Calculated properties

Compound  Symmetry  Theory  Result
hexagonal LaPtP  P-6m2  r2SCAN  resistivity times mean free path along worst axis 33.8 ×10⁻¹⁶ Ω m²
orthorhombic Au₃Bi₂Sb  Cmcm  r²SCAN+rVV10  resistivity times mean free path along worst axis 12.5 ×10⁻¹⁶ Ω m²
monoclinic Mn₄Sb₃  C2/m  r2SCAN  resistivity times mean free path along worst axis 44.3 ×10⁻¹⁶ Ω m²; spin polarisation of current 22 %
tetragonal Pd₇SnP₂  I4/mmm  r2SCAN  resistivity times mean free path along worst axis 29.3 ×10⁻¹⁶ Ω m²
Pt2Zn3In2  P63/mmc  r2SCAN  resistivity times mean free path along worst axis 13.4 ×10⁻¹⁶ Ω m²
orthorhombic CaPt₂Al₅  Immm  r2SCAN  resistivity times mean free path along worst axis 20.2 ×10⁻¹⁶ Ω m²
tetragonal RhPt  I4₁/amd  r2SCAN  resistivity times mean free path along worst axis 4.70 ×10⁻¹⁶ Ω m²
tetragonal YRh₂Ge  I4/mmm  r2SCAN  resistivity times mean free path along worst axis 64.0 ×10⁻¹⁶ Ω m²
Mg2PdAu4Zn  P4/mmm  r2SCAN  resistivity times mean free path along worst axis 11.1 ×10⁻¹⁶ Ω m²
tetragonal Nb₅MoRu₂  I4/mmm  r2SCAN  resistivity times mean free path along worst axis 11.6 ×10⁻¹⁶ Ω m²
hexagonal Ni₂InGa  P6₃/mmc  r2SCAN  resistivity times mean free path along worst axis 13.8 ×10⁻¹⁶ Ω m²
trigonal Zn₂PbAs₂  P-3m1  r2SCAN  resistivity times mean free path along worst axis 192 ×10⁻¹⁶ Ω m²
monoclinic Sc₁₂C₅S  C2/m  r2SCAN  resistivity times mean free path along worst axis 188 ×10⁻¹⁶ Ω m²; spin polarisation of current -28 %
orthorhombic BaCaPd  Pmma  r²SCAN+rVV10  resistivity times mean free path along worst axis 66.4 ×10⁻¹⁶ Ω m²
tetragonal Pd₅ZnIn₄  P4/mmm  r2SCAN  resistivity times mean free path along worst axis 12.7 ×10⁻¹⁶ Ω m²
HoSnGe  Cmcm  r2SCAN  resistivity times mean free path along worst axis 27.7 ×10⁻¹⁶ Ω m²
monoclinic Ca₈Ir₂Pd  Cm  r2SCAN  resistivity times mean free path along worst axis 36.5 ×10⁻¹⁶ Ω m²
Cr2NiIr  P4/mmm  r2SCAN  resistivity times mean free path along worst axis 9.18 ×10⁻¹⁶ Ω m²
Ba3Pt4Al4  Cmcm  r2SCAN  resistivity times mean free path along worst axis 37.1 ×10⁻¹⁶ Ω m²
rhombohedral Ca₂IrCu₃  R-3m  r2SCAN  resistivity times mean free path along worst axis 20.6 ×10⁻¹⁶ Ω m²
monoclinic Ba₁₂Au₅O₂  C2/m  r2SCAN  resistivity times mean free path along worst axis 85.2 ×10⁻¹⁶ Ω m²
YScPdAu  Amm2  r2SCAN  resistivity times mean free path along worst axis 23.0 ×10⁻¹⁶ Ω m²
tetragonal Hf₂SiP₃  P-4m2  r2SCAN  resistivity times mean free path along worst axis 73.9 ×10⁻¹⁶ Ω m²
orthorhombic Ca₂Au₃Ga  Fmmm  r2SCAN  resistivity times mean free path along worst axis 17.4 ×10⁻¹⁶ Ω m²